| crystal | space group | system | method | result |
|---|---|---|---|---|
| monoclinic CMo₅N₇Ti₃ | Cm, monoclinic | under biaxial strain of +3.6% in the (010) plane, other dimensions fixed | GGA-PBE | electronic density of states near the Fermi level (within about 0.4 eV) 0.422 states/eV per atom; ΔE vs. the undeformed cell 58.69 meV per atom; ⟨σ∥⟩ (tension positive) 24.22 GPa |
| Mg2Ag2SbAs | P-4m2 | - | GGA-PBEsol | electronic density of states near the Fermi level (within about 0.4 eV) 0.145 states/eV per atom; G_VRH 14.92 GPa; VRH Young's modulus 41.83 GPa; highest Γ-point phonon frequency of the simulation cell 232.6 cm^-1; formation energy referenced to the F4̄3m phases of MgAgSb and MgAgAs 11.86 meV per atom; VRH Poisson's ratio 0.402 |
| cubic Al₂NiRu | Fm3̄m, cubic | - | r2SCAN meta-GGA | electronic density of states near the Fermi level (within about 0.4 eV) 0.344 states/eV per atom |
| fcc iridium | - | - | GGA-PBE | electronic density of states near the Fermi level (within about 0.4 eV) 0.988 states/eV per atom |